Sn5Ru3La2 (Ibam); r²SCAN; DOS at the Fermi level: 0.22 per eV per atom
V2TaC2 (R-3m); r²SCAN; number of 5d electrons per tantalum atom in filled states: 3.8; number of 3d electrons per vanadium atom in filled states: 3.8; occupied V 3d band center relative to the Fermi level: -2.56 eV; number of 2p electrons per carbon atom in filled states: 3.3; occupied C 2p band center relative to the Fermi level: -4.89 eV
Cu2Ba2STeF2 (P4mm); r²SCAN; calculated energy band gap: 1.55 eV
Ca2HfMoO6 (P21/c); r2SCAN+U; modulus of the hafnium nuclear quadrupole coupling e²Qq/h: 1041 MHz; highest Hf NQR frequency: 216 MHz; molybdenum electric field gradient (Vzz): -12.8 ×10²¹ V/m²; Mo-site field-gradient asymmetry parameter: 0.20; modulus of the molybdenum nuclear quadrupole coupling e²Qq/h: 6.82 MHz; highest Mo NQR frequency: 2.03 MHz